Computed values

With DFT-r2SCAN, we obtain for Y2RuAuAl4 (Amm2) an electron occupation of the 4d subshell per yttrium atom of 2.1, an yttrium 4d band centre (filled states only, Fermi level at zero) of -2.27 eV, an electron occupation of the 4d subshell per ruthenium atom of 7.6, a ruthenium 4d band centre (filled states only, Fermi level at zero) of -2.07 eV, an electron occupation of the 5d subshell per gold atom of 9.5 and a gold 5d band centre (filled states only, Fermi level at zero) of -5.96 eV.

With WC, we obtain for fcc Ca (Fm-3m) a mean density of states in a window of roughly ±0.2 eV centred on EF of 1.328 states/eV per atom and an average Fermi velocity of 3.926 10⁵ m/s.